Simulation summary

* lanthanum cobalt boride LaCo4B (#191), (21-30)-oriented surface: DFT-r2SCAN specific surface energy 1.8 J m-2
* NiCuAl2 intermetallic (#225), (110)-oriented surface, t_film = 8.2 Å: DFT (LDA) (remark: doubtful: it includes the strain energy of another functional's geometry) specific surface energy 1.6 J m-2
* zirconium technetium nitride ZrTcN3 (#63), (131)-oriented surface: DFT-r2SCAN specific surface energy 1.3 J m-2
* AlB2-type chromium diboride (#191), (10-10)-oriented surface, top layer half a layer of Cr, then B: DFT-r2SCAN specific surface energy 2.9 J m-2